{"formula": "tetragonal ZrH2(112) deposited on tetragonal BaO2(001)", "xc": "r2SCAN+rVV10", "remark": "this method failed a lab check: work of separation", "ideal work of separation [J/m^2]": 3.11}
{"formula": "interface between Cr(110) and Y2SiO5(001)", "xc": "r2SCAN+rVV10", "remark": "this method failed a lab check: a work of adhesion's change between two substrates", "ideal work of separation [J/m^2]": 1.39, "effective work of adhesion min(W_sep, 2γ_metal) [J/m^2]": 1.39, "wetting angle [deg]": 124}
{"formula": "interface between NiAl(110) and B-terminated Ta2B(001)", "xc": "r2SCAN+rVV10", "ideal work of separation [J/m^2]": 3.62, "effective work of adhesion min(W_sep, 2γ_metal) [J/m^2]": 3.62, "wetting angle [deg]": 36, "separation between the metal and substrate slabs [Å]": 1.57}
{"formula": "tetragonal NbPd3(101) deposited on tetragonal Ta2Si(101)", "xc": "r2SCAN+rVV10", "ideal work of separation [J/m^2]": 4.52, "minimum interfacial distance [Å]": 2.39, "ΔΦ (NbPd3 relative to Ta2Si) [eV]": 0.410}
{"formula": "cubic CaF2(111) deposited on rhombohedral GeSb2Te4(0001)", "xc": "r2SCAN+rVV10", "ideal work of separation [J/m^2]": 0.21, "minimum interfacial distance [Å]": 3.29, "interfacial dipole [eV]": -0.16}
{"formula": "tetragonal TiAl3(112) deposited on β-TeO3(01-12)", "xc": "r2SCAN+rVV10", "remark": "this method failed a lab check: work of separation", "ideal work of separation [J/m^2]": 6.14}
{"formula": "face-centered cubic Pt(110) deposited on cubic PtSn2(110)", "xc": "r2SCAN+rVV10", "ideal work of separation [J/m^2]": 3.11, "minimum interfacial distance [Å]": 2.54, "ΔΦ (Pt relative to PtSn2) [eV]": 0.918}
{"formula": "Pbcn W2C(010) on R-3m Bi(0001)", "xc": "r2SCAN+rVV10", "ideal work of separation [J/m^2]": 1.97, "minimum interfacial distance [Å]": 2.53, "ΔΦ (W2C relative to Bi) [eV]": 0.68}
{"formula": "C2/c GdNbO4(110) on Fm-3m SrTe(100)", "xc": "r2SCAN+rVV10", "ideal work of separation [J/m^2]": 0.97, "minimum interfacial distance [Å]": 2.44, "interfacial dipole [eV]": -1.09}
{"formula": "cubic Ar(111) deposited on α-Li2O(111)", "xc": "r2SCAN+rVV10", "ideal work of separation [J/m^2]": 0.126, "minimum interfacial distance [Å]": 2.93, "interfacial dipole [eV]": -0.193}
{"formula": "P212121 KAs(001) on I4/mcm CsN3(101)", "xc": "r2SCAN+rVV10", "ideal work of separation [J/m^2]": 0.307, "minimum interfacial distance [Å]": 2.71, "interfacial dipole [eV]": 0.442}
{"formula": "Cmcm ZrSi2(010) on P63/mmc InSe(0001)", "xc": "r2SCAN+rVV10", "remark": "this method failed a lab check: work of separation", "ideal work of separation [J/m^2]": 1.22}
{"formula": "Fm-3m Pd(100) on R-3m Bi4Te3(10-11)", "xc": "r2SCAN+rVV10", "remark": "this method failed a lab check: work of separation", "ideal work of separation [J/m^2]": 2.61}
{"formula": "tetragonal Sr2TiO4(110) deposited on hexagonal CdS(11-20)", "xc": "r2SCAN+rVV10", "ideal work of separation [J/m^2]": 0.77, "minimum interfacial distance [Å]": 2.22, "interfacial dipole [eV]": -0.97}
{"formula": "F-43m ZnSe(110) on I-4 BAsO4(100)", "xc": "r2SCAN+rVV10", "ideal work of separation [J/m^2]": 0.143, "minimum interfacial distance [Å]": 2.26, "interfacial dipole [eV]": 0.246}
{"formula": "P3121 GaPO4(0001) on P-3m1 CaMg2Bi2(10-11), fit 2", "xc": "r2SCAN+rVV10", "ideal work of separation [J/m^2]": 2.11, "minimum interfacial distance [Å]": 1.92, "interfacial dipole [eV]": 2.12}